lithium copper vanadium oxide (Li3Cu3V2O8) [Pm] / r²SCAN / formation energy from the elements -1.95 eV atom⁻¹
LiEuAlF6 [F-43m] / r²SCAN / formation energy from the elements -3.79 eV atom⁻¹
zirconium nickel beryllium silicide (ZrNi2Be2Si) [P-62m] / r²SCAN / formation energy from the elements -0.53 eV atom⁻¹
CaMnAsH [P4/nmm] / r²SCAN / formation energy from the elements -0.86 eV atom⁻¹